compound & symmetry & method & remark & result \\
\hline
PbGeBr4 & C2 & DFT (LDA) & doubtful & cell volume (Z = 2) 358.1 Å³ \\
Th₃Si₂ & No. 127 & vdW-DF2 & - & cell volume (10 atoms) 277.5 Å³ \\
rock-salt ScSb & - & HISS & - & cell volume (8 atoms) 202.3 Å³ \\
Hg2InGa2AlS8 & C2/m & HSE06+D3 & - & cell volume 561.1 Å³; number of atoms in the cell 28 \\
GaAlP₂ & No. 8 & GFN1-xTB (tight binding) & - & cell volume 350.7 Å³; number of formula units Z 4; volume per atom 21.92 Å³ \\
Sc2ZrHfO7 & Cmc21 & SevenNet-0+D3(BJ) (machine-learned potential) & - & cell volume (44 atoms) 567.7 Å³ \\
Tl₂BaWF₈ & No. 2 & r2SCAN+U & - & cell volume (Z = 1) 227.0 Å³ \\
AgLiS & F-43m & SevenNet-0 (machine-learned potential) & - & cell volume (Z = 4) 221.6 Å³ \\
Ba₂IClF₂ & No. 99 & r2SCAN+rVV10 & - & cell volume 159.4 Å³; number of atoms in the cell 6 \\
Hf4Al3SiC7 & P3m1 & DFT-r2SCAN & - & cell volume 176.8 Å³; number of formula units Z 1; volume per atom 11.79 Å³ \\
Ru₃Al₂Si₄ & No. 63 & DFT-r2SCAN & - & cell volume (Z = 4) 504.0 Å³; volume per atom 14.00 Å³ \\
rhombohedral Sb₂Se₃ & No. 166 & r2SCAN+rVV10 & - & cell volume (hexagonal axes) 407.5 Å³; number of formula units Z 3 \\
α-Si₃N₄ & - & PET-MAD-S 1.6+D3(BJ) (machine-learned potential) & - & cell volume (Z = 4) 289.7 Å³ \\
ZrMnRhGe & No. 216 & DFT-r2SCAN & - & cell volume 234.3 Å³; number of atoms in the cell 16 \\
W₆Cu₇ & No. 166 & DFT-r2SCAN & - & cell volume (hexagonal axes, Z = 3) 515.9 Å³; volume per atom 13.23 Å³ \\
Sr₃SnO & No. 194 & r2SCAN+rVV10 & - & cell volume (Z = 4) 544.6 Å³ \\
Sr₂PdAu₅Ga₂ & No. 99 & MACE-MPA-0 (machine-learned potential) & - & cell volume 227.9 Å³; number of formula units Z 1; volume per atom 22.79 Å³ \\
RbBiO3 & Pm-3m & DFT (LDA) & - & cell volume (5 atoms) 76.57 Å³ \\
Sc₄P₃Se & No. 221 & DFT-PBEsol & - & cell volume 147.6 Å³; number of atoms in the cell 8; volume per atom 18.45 Å³ \\
ordered Ba₀.₇₅Sr₀.₂₅Ir & No. 6 & DFT-r2SCAN & - & cell volume 240.0 Å³; number of atoms in the cell 8 \\
FeB₁₂S₁₁O₅₄ & No. 1 & r2SCAN+rVV10 & - & cell volume 820.6 Å³; number of formula units Z 1 \\
Mg2MoO5 & C2/m & DFT-r2SCAN & - & cell volume (Z = 4) 448.0 Å³; volume per atom 14.00 Å³ \\
Ti4CrAu3 & P4/mmm & DFT-r2SCAN & - & cell volume 130.5 Å³; number of formula units Z 1 \\
V & Im-3m & DFT-r2SCAN & - & cell volume 26.52 Å³; number of atoms in the cell 2 \\
HgCdS₂ & No. 122 & r2SCAN+rVV10 & - & cell volume 405.0 Å³; number of formula units Z 4; volume per atom 25.31 Å³ \\
Au₂N₂C₂SO & No. 6 & rVV10 & - & cell volume (Z = 1) 144.9 Å³ \\
NbCo₂Pt & No. 123 & DFT-r2SCAN & - & cell volume (4 atoms) 52.73 Å³ \\
LiVSiO5 & Cmme & r2SCAN+U & - & cell volume (32 atoms) 354.2 Å³; volume per atom 11.07 Å³ \\
Al₅N₂PAs₂ & No. 44 & DFT-PBEsol & - & cell volume (20 atoms) 325.5 Å³ \\
Ta₃CB₂ & No. 38 & DFT-r2SCAN & - & cell volume (24 atoms) 289.1 Å³ \\
Ge₃Se₇ & No. 2 & r2SCAN+rVV10 & - & cell volume 581.8 Å³; number of formula units Z 2; volume per atom 29.09 Å³ \\
LiYBr₄ & No. 10 & HSE06+D3 & - & cell volume 182.5 Å³; number of atoms in the cell 6; volume per atom 30.42 Å³ \\